First-principles data

## Pd4SbAs [Cmc21]
r2SCAN results
unscreened free-electron (Drude) plasma energy: 3.30 eV
ħω of the lowest plasmon: 16.21 eV
negative of the ratio of the real to the imaginary part of the permittivity at 633 nm: 0.29
opaque-surface solar absorptance α_sol: 39 %
luminous transmittance T_lum for a 10 nm thin film: 24 %
spectral extent of optical hyperbolicity: 0.00 eV

## Fe4O3F5 [Cmcm]
r2SCAN+U shifted to the HSE06 gap results
calculated onset energy in excess of the band gap Eg: 0.04 eV
absorption threshold for vertical transitions at α = 10 μm⁻¹: 1.62 eV
direct-transition absorption coefficient α(589 nm): 0.22 per μm
theoretical maximum power conversion efficiency of a 0.5 μm thick solar cell from direct absorption: 14.2 %